At the r²SCAN+rVV10 with HSE06 band edges level, a Ni-on-In substitution in orthorhombic SrIn2S4 in Fddd, orthorhombic (site 32h at 0.09 0 0.95) (remark: further charges may be stable) shows a (+/0) donor level above the valence band of 0.40 eV, a (+/0) donor level below the conduction band of 2.82 eV, a (0/-) acceptor level above the valence band of 1.38 eV and a (0/-) acceptor level below the conduction band of 1.84 eV. At the r²SCAN level, Li2LuBiTe4 in P2/m shows a calculated minimum direct band gap of 1.794 eV. According to r²SCAN, hexagonal Tl3LaTe2O9 in P6_3/mmc, hexagonal has a formation enthalpy of -1.51 eV atom⁻¹. At the HSE06 level, monoclinic HgWO4 in C2/c, monoclinic shows a calculated E_g^dir of 4.08 eV, a calculated band gap including spin-orbit coupling of 3.70 eV and a calculated spin-orbit-corrected direct band-gap energy of 4.02 eV. At the r²SCAN with spin–orbit coupling level, trigonal RbAsSeO6 in P312, trigonal shows an energy separation of the spin-split valence bands of 2 meV and an energy separation of the spin-split conduction bands of 0.00 meV. At the r²SCAN level, monoclinic Cs3RbAu2AsP in Pm, monoclinic (remark: doubtful) shows a mean electronic dielectric constant ε_∞ of 6.210 and a zero-frequency electronic refractive index (directional average) of 2.492. At the r²SCAN level, tetragonal FeCoIr6 in P4/mmm, tetragonal shows a Fermi-level DOS including spin-orbit effects of 0.82 per eV per atom and a cohesion energy calculated with SO coupling of 5.98 eV atom⁻¹. According to PBEsol, alpha-V2O5 in Pmmn, orthorhombic (+3% shear strain between [001] and [010]) has an effective mass of electrons of 2.69 m0.